Computed values

Calculations on a Ge substitutional on Si (next to 1 Si and 3 Te) in Si2Te2I (P-1, No. 2) (1 in 12) with r²SCAN+D3(BJ) yield a theoretical widest DOS gap near the Fermi level EF of 1.364 eV and a theoretical energy separation between the highest filled and lowest empty states of 1.364 eV.

Calculations on HfAu2Cu (P4/mmm, No. 123) (on the lattice of TaAu2Cu) with mBEEF (remark: doubtful) yield a Fermi-surface average of vF of 6.679 10⁵ m/s.

Calculations on a Sn vacancy in Ag2MgSnS4 (P-42m, No. 111) with r²SCAN with HSE06 band edges (remark: further charges may be stable) yield a ZPL position for hole capture by a center of charge 0 of 0.91 eV.

With r2SCAN, we obtain for La2Rh4GaSb3 (P-4m2, No. 115) a mean Bader charge on lanthanum atoms of 1.59 e, a mean Bader charge on rhodium atoms of -0.85 e, a mean Bader charge on gallium atoms of 0.24 e and a mean Bader charge on antimony atoms of 0.00 e.

Calculations on Mg2Ni2Ge3 (C2/m, No. 12) with r2SCAN yield a reflectivity at 450 nm of 51 %, a reflectivity at 550 nm of 53 %, a reflectivity at 633 nm of 56 % and a reflectivity at 650 nm of 56 %.

With r²SCAN+rVV10, we obtain for CsAg2SnCl8 (P-1, No. 2) an EFG Vzz (Sn) of 2.77 ×10²¹ V/m² and a quadrupole asymmetry parameter for tin of 0.92.

Calculations on La3Pd4Zn2 (C2/m, No. 12) with r2SCAN yield a (ρλ)_max (worst transport axis) of 24.8 ×10⁻¹⁶ Ω m².

With r2SCAN, we obtain for Pd2TiGe (I4/mmm, No. 139) an unscreened Drude ħω_p of 2.05 eV, a lowest volume plasmon energy Ep of 13.44 eV, a solar absorptance at zero transmittance of 44 %, a visible light transmission (VLT) through a 10 nm film of 17 %, a width of the hyperbolic region of 0.00 eV and an interband ε2 averaged over 800–2500 nm of 36.

Calculations on Nb3CoB7 (Cmcm, No. 63) with r2SCAN yield a colour parameter L* of 82, a CIELAB red-green coordinate a* of -1, a colour coordinate b* of 8 and a C*ab of 8.

Calculations on SrInF5 (C2/c, No. 15) with r2SCAN yield an E_f of -3.45 eV atom⁻¹.

Calculations on Th2ZrB6C3 (P6/mmm, No. 191) with r2SCAN yield a Bader volume averaged over Th sites of 18.7 Å³, a Bader volume averaged over Zr sites of 13.1 Å³, a Bader volume averaged over B sites of 7.8 Å³ and a Bader volume averaged over C sites of 13.2 Å³.

Calculations on IrSn4 (P3121) with r2SCAN yield a F_vib(50 K) of 21 meV per atom, a F_vib(100 K) of 15 meV per atom, a F_vib(200 K) of -11 meV per atom, a F_vib(298 K) of -48 meV per atom, a F_vib(600 K) of -207 meV per atom and a F_vib(1000 K) of -478 meV per atom.

Calculations on conduction electrons in andalusite (Al2SiO5) with HSE06 + SOC yield a thermopower at 900 K for a doping level of 1e+18 cm⁻³ of -536 μV K⁻¹, a thermopower at 900 K for a doping level of 1e+19 cm⁻³ of -339 μV K⁻¹ and a thermopower at 900 K for a doping level of 1e+20 cm⁻³ of -157 μV K⁻¹.

With HSE06, we obtain for LiGeBS4 (I-4, No. 82) (temperature: 300, grain: 20) a phonon thermal conductivity in the direction of highest conductivity at 300 K from HSE06 Boltzmann transport calculations of 14.12 W/m·K, an average lattice thermal conductivity without isotope scattering at 300 K from the Boltzmann transport equation using HSE06 of 12.52 W/m·K, a proportion of heat-carrying phonon scattering due to 4-phonon interactions at 300 K (Peierls-Boltzmann equation, HSE06 hybrid functional) of 8.0 %, a phonon mean free path at 50% cumulative lattice thermal conductivity at 300 K (BTE, HSE06) of 81.2 nm, a BTE-calculated a-axis lattice thermal conductivity κL at T = 300 K at the HSE06 level of 11.29 W/m·K and a lattice thermal conductivity along the b axis at 300 K from the Boltzmann transport equation with HSE06 of 11.29 W/m·K.

Calculations on zirconium disulphide (ZrS2) (Fd-3m, No. 227) with PET-OMat-S (machine-learned potential) yield an isotropic average of the lattice thermal conductivity tensor at 300 K of 4.029 W/m·K and an isotopically pure lattice thermal conductivity κ_pure at 300 K, averaged over x, y and z of 4.074 W/m·K. In experiments on ZrS2 (P-3m1), the thermal conductivity is 2.22 W/(m K).

With r2SCAN, we obtain for LaMg4Pd (Pmma, No. 51) a Bader volume averaged over La sites of 29.8 Å³, a Bader volume averaged over Mg sites of 15.4 Å³ and a Bader volume averaged over Pd sites of 51.1 Å³.

With r2SCAN, we obtain for Lu5Ge3O (P63/mcm) a (ρλ)_max (worst transport axis) of 55.4 ×10⁻¹⁶ Ω m².

With PBEsol+DMFT, we obtain for Fe3Pd2Ni2 (P-1, No. 2) a theoretical energy band gap of 0.00 eV.

With r²SCAN+rVV10, we obtain for NbW2MoS8 (Pmm2, No. 25) (remark: metallic, and in good metals electrons carry most of the heat) a ratio of bulk modulus to shear modulus of 1.57, a P-wave velocity VP of 4.25 km/s, a shear sound velocity of 2.49 km/s, a mean sound velocity vm of 2.76 km/s, a Debye temp. of 312 K and a lower limit of lattice thermal conductivity of 0.74 W/m·K.

With r2SCAN, we obtain for CuBSSe (Cc) (at 4 GPa) a volume per atom of 14.9 Å³/atom.

With LDA, we obtain for PbZnSSe (P63mc, No. 186) an elastic modulus C13 of 24.81 GPa, an elastic modulus C33 of 77.34 GPa, an elastic modulus C44 of 11.16 GPa and an isotropic Poisson ratio (VRH) of 0.328.

With r2SCAN, we obtain for BaAgCd2F8 (P-1, No. 2) a convex hull distance ΔE_hull of 66 meV per atom, a cohesive energy of 3.74 eV atom⁻¹ and a mass density of 5.59 g/cc.

Calculations on Rb3Mo2Cl9 (P63/mmc) with r²SCAN+U+rVV10 yield an electron effective mass m* of 3.20 m₀.

With r2SCAN, we obtain for VPd6Te (P4/mmm, No. 123) a mean Bader charge on vanadium atoms of 1.29 e, a mean Bader charge on palladium atoms of -0.26 e and a mean Bader charge on tellurium atoms of 0.25 e.

With r²SCAN shifted to the HSE06 gap, we obtain for HfSnSi2O7 (C2, No. 5) a n(0) of 1.93, an ε∞ of 3.74, an optical constant n at 589 nm of 1.98, a birefringence Δn at long wavelengths of 0.074, a double refraction for 589 nm light of 0.082 and a νd of 29.

Calculations on wurtzite cadmium(II) selenide (P63mc, No. 186) with a photodiode's simulation (drift-diffusion, with HSE06's gap and carriers and r²SCAN+rVV10's spectrum) (remark: for evenly absorbed light, since the calculation absorbs none) yield a PD bandwidth of 7.34 GHz and a photocurrent density at saturation of 2080.7 A/cm².

Calculations on W2NiPt (Pmmm, No. 47) (on the lattice of W2RuPt) with PBEsol yield a density of states within about 0.2 eV of the Fermi energy of 0.895 states/eV per atom, a Fermi-surface average of vF of 3.067 10⁵ m/s, a ħω_p (directional average) of 4.742 eV and a ρ × λ (directional average) of 9.574 10⁻¹⁶ Ω m².

With r²SCAN+rVV10, we obtain for ordered Sn0.4Ge0.3Si0.3 (Imm2, No. 44) a density of states within about 0.2 eV of the Fermi energy of 0.031 states/eV per atom.

With r2SCAN, we obtain for Sc2InAlC (P4/mmm, No. 123) a colour parameter L* of 76, a CIELAB red-green coordinate a* of 1, a colour coordinate b* of 1 and a C*ab of 2.

With r2SCAN, we obtain for ordered Ge0.5Si0.5S2 (I-4, No. 82) a basal-plane hole effective mass of 1.5 m₀ and a hole effective mass along [001] of 1.6 m₀.

With r2SCAN, we obtain for Zr3Pd4Bi2Sb2 (I-42m, No. 121) an electron effective mass in the ab plane of 0.87 m₀ and a conduction-band effective mass along c of 0.52 m₀.

With r2SCAN, we obtain for Sr6Co(CN2)2N3 (P21212, No. 18) a bulk modulus B0 of 63 GPa.